Computed values

| Formula | Space group | Method | Result |
|---|---|---|---|
| Mn2FeCo3Si2 | #115 | r²SCAN+rVV10 | maximum on-site magnetic moment 2.90 μB; μ0M 1.22 T; spin polarization ratio at the Fermi energy (absolute value) 100 %; energy advantage of parallel spin alignment over the best alternative arrangement 841 meV per magnetic atom |
| Cr2RuO6 | #136 | GGA-PBE | maximum on-site magnetic moment 1.65 μB; μ0M 0.26 T; spin polarization ratio at the Fermi energy (absolute value) 82 % |